Computed values

PdAu6Al (Amm2) was studied in DFT-r2SCAN, where its incompressibility equals 152 GPa.
Within DFT-r2SCAN, BaNi2Al9 (P6/mmm, No. 191) is found to have an incompressibility of 86 GPa.